Formula; Symmetry; Method; Result
Zr₂CN₄; P3̄m1; r2SCAN+SOC; "cell volume 87.95 Å³; number of formula units Z 1"
platinum(IV) selenide; Pbca; r2SCAN+rVV10; "cell volume 275.0 Å³; number of atoms in the cell 12"
TaIrO₅; P2₁/c; r2SCAN+rVV10; "cell volume 314.2 Å³; number of atoms in the cell 28"
Ga₂Mg₃La; C2/m; DFT-r2SCAN; "cell volume 550.3 Å³; number of formula units Z 4"
PtGeSe; Pca2₁; DFT-HSE06; "cell volume (12 atoms) 219.6 Å³; volume per atom 18.30 Å³"
Al₃GaIn₂P₆; P31m; r2SCAN+D3(BJ)-ATM; cell volume (12 atoms) 262.5 Å³
ZrTiCo2; Fm-3m; EAM (force field); "cell volume 239.9 Å³; number of atoms in the cell 16; volume per atom 15.00 Å³"
Hf₁₁GaN₁₂; P6̄m2; DFT-r2SCAN; "cell volume (Z = 1) 288.0 Å³; volume per atom 12.00 Å³"
TiCaNa₂O₄; I4̄2m; DFT-r2SCAN; cell volume (16 atoms) 245.0 Å³
stannite ZnAg₂GeS₄; -; vdW-DF-cx; "cell volume 346.4 Å³; number of formula units Z 2"
GaPd₃Mg₂; P3̄m1; r2SCAN-L; "cell volume 92.11 Å³; number of atoms in the cell 6"
zirconium(IV) sulfide; P4₂/nmc; PET-MAD-S 1.6 (machine-learned potential); "cell volume 126.7 Å³; number of atoms in the cell 6"
Ca2FeCoB2; P-4m2; DFT-r2SCAN; "cell volume 105.5 Å³; number of atoms in the cell 6; volume per atom 17.58 Å³"
MoVTi₂Si₈; C222; DFT-PBE; cell volume (Z = 2) 327.4 Å³
Sc2Rh6C; Fm-3m; DFT-r2SCAN; "cell volume 499.7 Å³; number of formula units Z 4; volume per atom 13.88 Å³"
W₃NbSe₂S₂Te₄; Pm; PBE+D3(BJ); "cell volume (12 atoms) 260.8 Å³; volume per atom 21.73 Å³"
In₂CaTe₃S; C2; DFT-HSE06; "cell volume (Z = 2) 451.8 Å³; volume per atom 32.27 Å³"
MnCrK₂F₈; P2₁/c; PBE+U; "cell volume 359.0 Å³; number of atoms in the cell 24; volume per atom 14.96 Å³"
SnPb₅Se₃Te₃; P3m1; PET-MAD-S 1.6 (machine-learned potential); cell volume (Z = 1) 383.9 Å³
Ga₂NbTi₃N₂; P3m1; r2SCAN+SOC; cell volume (8 atoms) 105.4 Å³
antifluorite dimagnesium stannide; -; r2SCAN+rVV10; cell volume (Z = 4) 305.3 Å³
IrK₃O₅; P3₁21; DFT-r2SCAN; cell volume (Z = 3) 466.6 Å³
ScCeSi; I4/mmm; DFT-PBE; "cell volume (Z = 4) 285.8 Å³; volume per atom 23.82 Å³"
trisilver tetroxide; P2₁/c; DFT-r2SCAN; "cell volume 183.1 Å³; number of atoms in the cell 14"
Sn₂H₆Cl₅SeTa; Cmc2₁; r2SCAN+D3(BJ); "cell volume 1309 Å³; number of formula units Z 4; volume per atom 21.82 Å³"
GaInO₃; Cm; PBE+D3; "cell volume 249.1 Å³; number of atoms in the cell 20"
chalcopyrite lithium gallium ditelluride; -; PET-MAD-S 1.6 (machine-learned potential); "cell volume 478.9 Å³; number of atoms in the cell 16; volume per atom 29.93 Å³"
caesium hydride; Pm3̄m; DFT-PBEsol; cell volume (Z = 1) 51.91 Å³
rhombohedral aluminium carbide; -; r2SCAN+rVV10; "cell volume (hexagonal axes, Z = 3) 240.0 Å³; volume per atom 11.43 Å³"
Hg3Se2Te; Cc; Stillinger-Weber (force field); "cell volume 717.6 Å³; number of formula units Z 4"
Pb₅Se₃Te₂; Immm; SCAN+rVV10; cell volume (20 atoms) 616.8 Å³
MoSi; Cmcm; mBEEF; cell volume (Z = 4) 110.4 Å³